Calculations on Cu3Au2Zn3 [Pmmm] with DFT (r2SCAN) yield a bare Drude plasma energy of 8.74 eV, an unscreened plasma energy (minimum over polarisation directions) of 8.63 eV, a plasmonic quality factor −ε$_{1}$/ε$_{2}$ at 633 nm of 2.8, an α$_{s}$ (opaque sample) of 18 %, a daylight transmission at 10 nm thickness of 42 % and a width of the photon-energy range with hyperbolic dispersion of 0.00 eV.

With MN12-L, we obtain for rhombohedral BiAgSe$_{2}$ (at 6 GPa) a median optical transition energy E$_{med}$ of 2.666 eV.

Calculations on scandium indium oxide (Sc$_{9}$In$_{3}$O$_{2}$) [P-3m1] with DFT (r2SCAN) yield a Bader volume averaged over Sc sites of 13.8 Å^3, a Bader volume averaged over In sites of 38.6 Å^3 and a Bader volume averaged over O sites of 12.6 Å^3.

With HSE06 + spin-orbit coupling, we obtain for conduction electrons in strontium hafnium oxide (SrHfO$_{3}$) [Pnma] a maximum power factor divided by relaxation time at 300 K of 8.2 ×10¹⁰ W/(m K² s), a maximum power factor divided by relaxation time at 600 K of 29 ×10¹⁰ W/(m K² s) and a maximum power factor divided by relaxation time at 900 K of 57 ×10¹⁰ W/(m K² s).

Calculations on KPaTe2 [R-3m] with r2SCAN+rVV10 yield a N_6d(E$_{F}$) of Pa in states/(eV·Pa atom) of 0.52, a N_5f(E$_{F}$) of Pa in states/(eV·Pa atom) of 0.89, a N_5s(E$_{F}$) of Te in states/(eV·Te atom) of 0.003 and a N_5p(E$_{F}$) of Te in states/(eV·Te atom) of 0.045.

Calculations on Cu$_{2}$FeTi$_{3}$P$_{6}$O$_{24}$ [P1] with hybrid DFT (HSE06) yield a magnitude of the largest Fe magnetic moment within atomic spheres of 4.06 μB and a magnitude of the largest Cu magnetic moment within atomic spheres of 0.68 μB.

Calculations on La$_{6}$Sb$_{2}$As$_{3}$Se [C2/m] with r2SCAN+rVV10 yield a 450 nm reflectance of 35 %, a 550 nm reflectance of 32 %, a 633 nm reflectance of 32 % and a 650 nm reflectance of 33 %.

With DFT (r2SCAN), we obtain for La5Cu2Bi [I4/mcm] a Bi 6s orbital occupancy per atom of 1.6, an occupied Bi 6s band centre relative to E$_{F}$ of -10.95 eV, a Bi 6p orbital occupancy per atom of 3.6 and an occupied Bi 6p band centre relative to E$_{F}$ of -2.57 eV.

Calculations on calcium zinc cadmium silicide (Ca$_{4}$Zn$_{3}$CdSi$_{4}$) [Imm2] with vdW-DF-C09 (remark: doubtful: it includes the strain energy of another functional's geometry) yield an enthalpy of formation of -0.49 eV atom⁻¹.

With r2SCAN+D3(BJ), we obtain for C2Cl4N3P [Cmcm] a volume of 19.3 A^3/atom.

With DFT (r2SCAN), we obtain for Gd2Nb3Ge4 [Pnma] an enthalpy of formation of -0.78 eV atom⁻¹.

Calculations on La$_{4}$O$_{7}$Se$_{2}$ [P-1] with DFT (r2SCAN) yield an enthalpy of formation of -2.98 eV atom⁻¹.

Calculations on holes in HgAg$_{2}$GeTe$_{3}$Se [Cm] with HSE06 + spin-orbit coupling yield a maximum power factor divided by relaxation time at 300 K of 7.0 ×10¹⁰ W/(m K² s), a maximum power factor divided by relaxation time at 600 K of 23 ×10¹⁰ W/(m K² s) and a maximum power factor divided by relaxation time at 900 K of 40 ×10¹⁰ W/(m K² s).

Calculations on Pt$_{10}$InGa intermetallic [C2/m] with OFR2 yield an enthalpy of formation of -0.26 eV atom⁻¹.

Calculations on sodium thallium plutonium fluoride (NaTlPuF$_{6}$) [P-31c] with hybrid DFT (HSE06) yield a calculated band-gap energy of 3.79 eV.

With r2SCAN+rVV10 with dielectric-dependent hybrid r2SCAN band edges, we obtain for a film of Ge(110) on InP(110) a VBO (Ge − InP) of 0.89 eV. Measurements on the interface of Ge with InP find a valence band offset of 0.64 eV (Ge's edge is the higher, Ge overlayer on f substrate, photoemission).

With DFT (r2SCAN), we obtain for the 121Sb Mössbauer resonance in lanthanum rhodium bismuth antimonide (La$_{2}$Rh$_{4}$BiSb$_{3}$) [P-4m2] a ⟨δ⟩ relative to InSb of 1.72 mm/s.

With r2SCAN+rVV10, we obtain for a neutral O-site vacancy (VO) in orthorhombic antiperovskite Sr$_{3}$SiO (O-rich) a formation energy before geometry optimization of 7.30 eV and a ΔM$_{net}$ of 0.0 μB.

Calculations on zirconium cobalt ruthenium boride (Zr$_{2}$CoRu$_{5}$B$_{2}$) [P4/mbm] with DFT (r2SCAN) yield an EFG V$_{zz}$ (Zr) of 4.89 ×10²¹ V/m², a η$_{Q}$(Zr) of 0.89, a Zr NQCC (absolute value) of 20.8 MHz, a highest Zr NQR frequency of 5.61 MHz, an EFG V$_{zz}$ (Co) of 2.08 ×10²¹ V/m² and a η$_{Q}$(Co) of 0.00.

Calculations on yttrium silver zinc silicide (Y$_{3}$AgZn$_{3}$Si$_{2}$) [P-62m] with SCAN+rVV10 yield an electronic density of states near the Fermi level (within about 0.2 eV) of 0.234 states/eV per atom.

Calculations on ZrTaSi2As2 [P4mm] with DFT (r2SCAN) yield an average partial charge on zirconium by Bader partitioning of 1.58 e, an average partial charge on tantalum by Bader partitioning of 1.30 e, an average partial charge on silicon by Bader partitioning of -0.52 e and an average partial charge on arsenic by Bader partitioning of -0.92 e.

With DFT (r2SCAN), we obtain for the (110) surface of YSi3 [I4/mmm] (ending in half a plane of YSi2 over Si) a mean of the two principal surface stresses (tension positive) of 1.2 N/m.

With r2SCAN+rVV10, we obtain for Tc$_{2}$Br$_{8}$F [P-1] a N_4d(E$_{F}$) of Tc in states/(eV·Tc atom) of 0.64, a N_4p(E$_{F}$) of Br in states/(eV·Br atom) of 0.44 and a N_2p(E$_{F}$) of F in states/(eV·F atom) of 0.009.

With r2SCAN+U, we obtain for orthorhombic FeLi$_{2}$Cl$_{4}$ [Imma] a nearest-neighbour Li–Cl distance of 2.36 Å and a nearest-neighbour Fe–Cl distance of 2.43 Å.